DFT results

When rhombohedral BiSc(BO3)2 in R-3 (at 300 K) is calculated with r²SCAN, the cubic forces at classical thermal displacements percent of harmonic is 14, the four phonon percent of heat carrying phonons scattering is 8 and the tunnelling percent of conductivity is 10. When orthorhombic PrPS in Pnma (at 600 K) is calculated with r²SCAN, the cubic forces at classical thermal displacements percent of harmonic is 24, the four phonon percent of heat carrying phonons scattering is 8 and the tunnelling percent of conductivity is 8. When rhombohedral YBiSe3 in R3m (at 300 K) is calculated with r2SCAN+rVV10, the cubic forces at classical thermal displacements percent of harmonic is 19, the four phonon percent of heat carrying phonons scattering is 6 and the tunnelling percent of conductivity is 2. When hexagonal NaY3SiS7 in P63 (at 300 K) is calculated with r²SCAN, the cubic forces at classical thermal displacements percent of harmonic is 16, the four phonon percent of heat carrying phonons scattering is 5 and the tunnelling percent of conductivity is 15. We ran r²SCAN on rosiaite (lead metaantimonate) (at 300 K) and found that its cubic forces at classical thermal displacements percent of harmonic is 13, its four phonon percent of heat carrying phonons scattering is 14 and its tunnelling percent of conductivity is 4. We ran r2SCAN+rVV10 on orthorhombic HfSnS3 in Pnma (at 300 K) and found that its cubic forces at classical thermal displacements percent of harmonic is 18, its four phonon percent of heat carrying phonons scattering is 16 and its tunnelling percent of conductivity is 6. We ran r²SCAN on LiNbO3-type zinc metagermanate in R3c (at 600 K) and found that its cubic forces at classical thermal displacements percent of harmonic is 19, its four phonon percent of heat carrying phonons scattering is 14 and its tunnelling percent of conductivity is 17. We ran r²SCAN on rhombohedral Sr2BN2Br in R-3m (at 300 K) and found that its cubic forces at classical thermal displacements percent of harmonic is 17. We ran r²SCAN on tetragonal BaPr2ZnO5 in I4/mcm (at 600 K) and found that its cubic forces at classical thermal displacements percent of harmonic is 22, its four phonon percent of heat carrying phonons scattering is 17 and its tunnelling percent of conductivity is 35. We ran r2SCAN+U on monoclinic La2FeCrO6 in P21/c (at 600 K) and found that its cubic forces at classical thermal displacements percent of harmonic is 19, its four phonon percent of heat carrying phonons scattering is 11 and its tunnelling percent of conductivity is 25. We ran r2SCAN+U on triclinic ZnVSiO5 in P-1 (at 600 K) and found that its cubic forces at classical thermal displacements percent of harmonic is 21, its four phonon percent of heat carrying phonons scattering is 19 and its tunnelling percent of conductivity is 35. We ran r²SCAN on La2GaN3 in C2/c (at 300 K) and found that its cubic forces at classical thermal displacements percent of harmonic is 15, its four phonon percent of heat carrying phonons scattering is 10 and its tunnelling percent of conductivity is 16. When monoclinic CaNi2O4 in P2/c (at 300 K) is calculated with r2SCAN+U, the cubic forces at classical thermal displacements percent of harmonic is 15, the four phonon percent of heat carrying phonons scattering is 4 and the tunnelling percent of conductivity is 9. When tetragonal TiTa2O6 in P42/mnm (at 300 K) is calculated with r2SCAN+U, the cubic forces at classical thermal displacements percent of harmonic is 17, the four phonon percent of heat carrying phonons scattering is 10 and the tunnelling percent of conductivity is 7. We ran r²SCAN on Ba2WMoO8 in I-4 (at 600 K) and found that its cubic forces at classical thermal displacements percent of harmonic is 20, its four phonon percent of heat carrying phonons scattering is 18 and its tunnelling percent of conductivity is 27. When orthorhombic magnesium metaborate in Pbcn (at 300 K) is calculated with r²SCAN, the cubic forces at classical thermal displacements percent of harmonic is 13, the four phonon percent of heat carrying phonons scattering is 13 and the tunnelling percent of conductivity is 9. We ran r2SCAN+rVV10 on orthorhombic AuAlSe2 in Ibam (at 300 K) and found that its cubic forces at classical thermal displacements percent of harmonic is 19, its four phonon percent of heat carrying phonons scattering is 17 and its tunnelling percent of conductivity is 2. When MgCN2 in I-42d (at 300 K) is calculated with r²SCAN, the cubic forces at classical thermal displacements percent of harmonic is 16. When monoclinic CuGeS3 in P21/m (at 600 K) is calculated with r2SCAN+rVV10, the cubic forces at classical thermal displacements percent of harmonic is 27, the four phonon percent of heat carrying phonons scattering is 19 and the tunnelling percent of conductivity is 6. We ran r2SCAN+U on rhombohedral La2CuFeO6 in R-3 (at 300 K) and found that its cubic forces at classical thermal displacements percent of harmonic is 15, its four phonon percent of heat carrying phonons scattering is 16 and its tunnelling percent of conductivity is 17. When monoclinic WTeSe in C2/m (at 600 K) is calculated with r2SCAN+rVV10, the cubic forces at classical thermal displacements percent of harmonic is 20, the four phonon percent of heat carrying phonons scattering is 4 and the tunnelling percent of conductivity is 1. When alpha-cadmium sulphate in Pmn21 (at 300 K) is calculated with r²SCAN, the cubic forces at classical thermal displacements percent of harmonic is 13. When monoclinic Cu3AsSeS3 in Cm (at 300 K) is calculated with r²SCAN, the cubic forces at classical thermal displacements percent of harmonic is 25, the four phonon percent of heat carrying phonons scattering is 11 and the tunnelling percent of conductivity is 4. When WMoTeSe3 in P-6m2 (at 300 K) is calculated with r2SCAN+rVV10, the cubic forces at classical thermal displacements percent of harmonic is 13, the four phonon percent of heat carrying phonons scattering is 2 and the tunnelling percent of conductivity is 0.00.